Calculated properties

KMnAs2O7 (P-1); r²SCAN+U; electric field gradient (EFG) V_zz at manganese nuclei: -3.60 ×10²¹ V/m²; Mn quadrupolar asymmetry parameter η_Q: 0.10; magnitude of the Mn quadrupole coupling constant: 28.7 MHz; max. NQR freq. (Mn): 8.60 MHz
orthorhombic La5RuTe2 (lanthanum ruthenium telluride) (Pbam); r²SCAN+rVV10; electric field gradient (EFG) V_zz at ruthenium nuclei: 15.8 ×10²¹ V/m²; Ru quadrupolar asymmetry parameter η_Q: 0.14; magnitude of the Ru quadrupole coupling constant: 176 MHz; max. NQR freq. (Ru): 52.5 MHz; electric field gradient (EFG) V_zz at tellurium nuclei: 1.70 ×10²¹ V/m²; Te quadrupolar asymmetry parameter η_Q: 0.28
orthorhombic Ni3RuGe2 (nickel ruthenium germanide) (Pmc2_1); r2SCAN; electric field gradient (EFG) V_zz at ruthenium nuclei: -1.98 ×10²¹ V/m²; Ru quadrupolar asymmetry parameter η_Q: 0.93; magnitude of the Ru quadrupole coupling constant: 22.0 MHz; max. NQR freq. (Ru): 5.88 MHz
hexagonal V-Mo-Ir compound VMoIr6 (P-6m2); r2SCAN; electric field gradient (EFG) V_zz at vanadium nuclei: -1.58 ×10²¹ V/m²; V quadrupolar asymmetry parameter η_Q: 0.00; magnitude of the V quadrupole coupling constant: 1.99 MHz; max. NQR freq. (V): 0.426 MHz; electric field gradient (EFG) V_zz at molybdenum nuclei: -2.74 ×10²¹ V/m²; Mo quadrupolar asymmetry parameter η_Q: 0.00
triclinic barium hexafluoroantimonate (P-1); r²SCAN+rVV10; electric field gradient (EFG) V_zz at barium nuclei: -3.70 ×10²¹ V/m²; Ba quadrupolar asymmetry parameter η_Q: 0.79; magnitude of the Ba quadrupole coupling constant: 21.1 MHz; max. NQR freq. (Ba): 11.6 MHz; electric field gradient (EFG) V_zz at antimony nuclei: 2.92 ×10²¹ V/m²; Sb quadrupolar asymmetry parameter η_Q: 0.86
monoclinic La4 N2 Se1 Te2 (C2/m); r²SCAN+rVV10; electric field gradient (EFG) V_zz at nitrogen nuclei: -1.45 ×10²¹ V/m²; N quadrupolar asymmetry parameter η_Q: 0.29; magnitude of the N quadrupole coupling constant: 0.717 MHz; max. NQR freq. (N): 0.589 MHz; electric field gradient (EFG) V_zz at tellurium nuclei: -1.14 ×10²¹ V/m²; Te quadrupolar asymmetry parameter η_Q: 0.20
monoclinic Ba2CaIn2P4 (barium calcium indium phosphide) (C2/m); r²SCAN+rVV10; electric field gradient (EFG) V_zz at barium nuclei: -2.96 ×10²¹ V/m²; Ba quadrupolar asymmetry parameter η_Q: 0.18; magnitude of the Ba quadrupole coupling constant: 16.9 MHz; max. NQR freq. (Ba): 8.50 MHz; electric field gradient (EFG) V_zz at calcium nuclei: 4.60 ×10²¹ V/m²; Ca quadrupolar asymmetry parameter η_Q: 0.05
Y3RhPd2InSn2 (Amm2); r2SCAN; electric field gradient (EFG) V_zz at rhodium nuclei: 8.31 ×10²¹ V/m²; Rh quadrupolar asymmetry parameter η_Q: 0.08; electric field gradient (EFG) V_zz at palladium nuclei: 16.8 ×10²¹ V/m²; Pd quadrupolar asymmetry parameter η_Q: 0.12; magnitude of the Pd quadrupole coupling constant: 269 MHz; max. NQR freq. (Pd): 80.4 MHz
tetragonal V-Ni-Pt compound VNi2Pt (I-4m2); r2SCAN; electric field gradient (EFG) V_zz at vanadium nuclei: 0.10 ×10²¹ V/m²; magnitude of the V quadrupole coupling constant: 0.121 MHz; max. NQR freq. (V): 0.025 MHz
cubic Rb2LiBiF6 (rubidium lithium bismuth fluoride) (Fm-3m); r2SCAN; electric field gradient (EFG) V_zz at rubidium nuclei: 0.00 ×10²¹ V/m²; electric field gradient (EFG) V_zz at lithium nuclei: 0.00 ×10²¹ V/m²; electric field gradient (EFG) V_zz at bismuth nuclei: 0.00 ×10²¹ V/m²; electric field gradient (EFG) V_zz at fluorine nuclei: 4.80 ×10²¹ V/m²; F quadrupolar asymmetry parameter η_Q: 0.00
monoclinic Pb2MgIrO6 (lead magnesium iridium oxide) (P2_1/c); r2SCAN; electric field gradient (EFG) V_zz at lead nuclei: -7.74 ×10²¹ V/m²; electric field gradient (EFG) V_zz at magnesium nuclei: -0.34 ×10²¹ V/m²; Mg quadrupolar asymmetry parameter η_Q: 0.76; magnitude of the Mg quadrupole coupling constant: 1.62 MHz; max. NQR freq. (Mg): 0.447 MHz
CaCuScTe2S (Cmcm); r2SCAN; electric field gradient (EFG) V_zz at tellurium nuclei: 10.6 ×10²¹ V/m²; Te quadrupolar asymmetry parameter η_Q: 0.19; electric field gradient (EFG) V_zz at sulfur nuclei: 3.96 ×10²¹ V/m²; S quadrupolar asymmetry parameter η_Q: 0.25; magnitude of the S quadrupole coupling constant: 6.65 MHz; max. NQR freq. (S): 3.36 MHz
CaBr2·6H2O (P321); r²SCAN+rVV10; electric field gradient (EFG) V_zz at calcium nuclei: 0.132 ×10²¹ V/m²; Ca quadrupolar asymmetry parameter η_Q: 0.00; magnitude of the Ca quadrupole coupling constant: 0.130 MHz; max. NQR freq. (Ca): 0.028 MHz; electric field gradient (EFG) V_zz at bromine nuclei: -6.99 ×10²¹ V/m²; Br quadrupolar asymmetry parameter η_Q: 0.00
tetragonal Zr-Ru-Pd-Ga compound ZrRuPdGa (I-4m2); r2SCAN; electric field gradient (EFG) V_zz at zirconium nuclei: -0.22 ×10²¹ V/m²; Zr quadrupolar asymmetry parameter η_Q: 0.00; magnitude of the Zr quadrupole coupling constant: 0.950 MHz; max. NQR freq. (Zr): 0.285 MHz; electric field gradient (EFG) V_zz at ruthenium nuclei: 2.25 ×10²¹ V/m²; Ru quadrupolar asymmetry parameter η_Q: 0.00
ScZr2AlC (P4/mmm); r2SCAN; electric field gradient (EFG) V_zz at carbon nuclei: 0.55 ×10²¹ V/m²; C quadrupolar asymmetry parameter η_Q: 0.00
Hf3Ag (Pm-3n); r2SCAN; electric field gradient (EFG) V_zz at hafnium nuclei: 24.3 ×10²¹ V/m²; Hf quadrupolar asymmetry parameter η_Q: 0.00; magnitude of the Hf quadrupole coupling constant: 1982 MHz; max. NQR freq. (Hf): 425 MHz; electric field gradient (EFG) V_zz at silver nuclei: 0.00 ×10²¹ V/m²
monoclinic C15H17FN2O5 (P2_1); r²SCAN+rVV10; electric field gradient (EFG) V_zz at fluorine nuclei: 27.2 ×10²¹ V/m²; F quadrupolar asymmetry parameter η_Q: 0.16
MnNi4Zn3 (R-3m); r2SCAN; electric field gradient (EFG) V_zz at manganese nuclei: -0.46 ×10²¹ V/m²; Mn quadrupolar asymmetry parameter η_Q: 0.00; magnitude of the Mn quadrupole coupling constant: 3.64 MHz; max. NQR freq. (Mn): 1.09 MHz
VBeH (Cmcm); r2SCAN; electric field gradient (EFG) V_zz at vanadium nuclei: 2.70 ×10²¹ V/m²; V quadrupolar asymmetry parameter η_Q: 0.05; magnitude of the V quadrupole coupling constant: 3.40 MHz; max. NQR freq. (V): 0.728 MHz; electric field gradient (EFG) V_zz at beryllium nuclei: -0.10 ×10²¹ V/m²; Be quadrupolar asymmetry parameter η_Q: 0.82
Er3Cu3Sb4 (I-43d); r2SCAN; electric field gradient (EFG) V_zz at copper nuclei: 0.50 ×10²¹ V/m²; Cu quadrupolar asymmetry parameter η_Q: 0.00; magnitude of the Cu quadrupole coupling constant: 2.66 MHz; max. NQR freq. (Cu): 1.33 MHz; electric field gradient (EFG) V_zz at antimony nuclei: -16.5 ×10²¹ V/m²; Sb quadrupolar asymmetry parameter η_Q: 0.00
MgHf2ZrIr4 (R-3m); r2SCAN; electric field gradient (EFG) V_zz at magnesium nuclei: 0.19 ×10²¹ V/m²; Mg quadrupolar asymmetry parameter η_Q: 0.00; magnitude of the Mg quadrupole coupling constant: 0.917 MHz; max. NQR freq. (Mg): 0.275 MHz; electric field gradient (EFG) V_zz at hafnium nuclei: 0.89 ×10²¹ V/m²; Hf quadrupolar asymmetry parameter η_Q: 0.00
orthorhombic NaAgZnF4 (sodium silver zinc fluoride) (Imma); r2SCAN; electric field gradient (EFG) V_zz at sodium nuclei: -1.19 ×10²¹ V/m²; Na quadrupolar asymmetry parameter η_Q: 0.86; magnitude of the Na quadrupole coupling constant: 3.00 MHz; max. NQR freq. (Na): 1.67 MHz; electric field gradient (EFG) V_zz at silver nuclei: 3.44 ×10²¹ V/m²; Ag quadrupolar asymmetry parameter η_Q: 0.19
monoclinic Cu1 Rb1 Se1 Te2 Ti1 (P2_1/m); r²SCAN+rVV10; electric field gradient (EFG) V_zz at rubidium nuclei: -3.23 ×10²¹ V/m²; Rb quadrupolar asymmetry parameter η_Q: 0.57; magnitude of the Rb quadrupole coupling constant: 10.4 MHz; max. NQR freq. (Rb): 5.49 MHz; electric field gradient (EFG) V_zz at copper nuclei: 0.36 ×10²¹ V/m²; Cu quadrupolar asymmetry parameter η_Q: 0.91
monoclinic Ag2Mn2AlS6 (silver manganese aluminum sulfide) (C2/m); r2SCAN; electric field gradient (EFG) V_zz at aluminum nuclei: 0.17 ×10²¹ V/m²; Al quadrupolar asymmetry parameter η_Q: 0.32; magnitude of the Al quadrupole coupling constant: 0.605 MHz; max. NQR freq. (Al): 0.178 MHz